Calculated properties

At the r2SCAN level, BiGaO2S (space group P4mm) (remark: signs depend on the cell's orientation) shows a piezoelectric coefficient d15 of 51.4 pC/N, a piezoelectric coefficient d31 of 0.4 pC/N and a piezoelectric coefficient d33 of 7.9 pC/N. At the r2SCAN+U and HSE06 level, Lu2V2O7 (space group P1) (remark: signs depend on the cell's orientation) shows a piezoelectric coefficient d21 of 0.3 pC/N, a piezoelectric coefficient d22 of 0.2 pC/N, a piezoelectric coefficient d23 of -0.7 pC/N, a piezoelectric coefficient d24 of -0.8 pC/N, a piezoelectric coefficient d25 of 2.0 pC/N and a piezoelectric coefficient d26 of -0.3 pC/N. At the r2SCAN level, Ca3O4Zn (space group Pmn2_1) (remark: signs depend on the cell's orientation) shows a piezoelectric coefficient d15 of 1.2 pC/N, a piezoelectric coefficient d24 of 1.1 pC/N, a piezoelectric coefficient d31 of 4.4 pC/N, a piezoelectric coefficient d32 of 3.8 pC/N and a piezoelectric coefficient d33 of -15.1 pC/N. According to r2SCAN+U and HSE06, F6MgNiPd (space group P4_2nm) (remark: signs depend on the cell's orientation) has a piezoelectric coefficient d15 of -0.1 pC/N, a piezoelectric coefficient d31 of -0.2 pC/N and a piezoelectric coefficient d33 of 0.3 pC/N. At the r2SCAN+rVV10 and r2SCAN level, AlLaTe2 (space group Pm) (remark: signs depend on the cell's orientation) shows a piezoelectric coefficient d31 of -2.9 pC/N, a piezoelectric coefficient d32 of -2.7 pC/N, a piezoelectric coefficient d33 of 6.3 pC/N and a piezoelectric coefficient d35 of -1.8 pC/N. At the r2SCAN level, Rb2Li5B7O14 (space group Ama2) (remark: signs depend on the cell's orientation) shows a piezoelectric coefficient d15 of -2.6 pC/N, a piezoelectric coefficient d24 of -0.2 pC/N, a piezoelectric coefficient d31 of -1.7 pC/N, a piezoelectric coefficient d32 of -1.1 pC/N and a piezoelectric coefficient d33 of 3.1 pC/N. According to r2SCAN+rVV10 and r2SCAN, BaCu2S3SeSn (space group P1) (remark: signs depend on the cell's orientation) has a piezoelectric coefficient d11 of 2.2 pC/N, a piezoelectric coefficient d12 of 1.3 pC/N, a piezoelectric coefficient d13 of -2.3 pC/N, a piezoelectric coefficient d14 of 0.7 pC/N, a piezoelectric coefficient d15 of -4.5 pC/N and a piezoelectric coefficient d16 of 9.1 pC/N.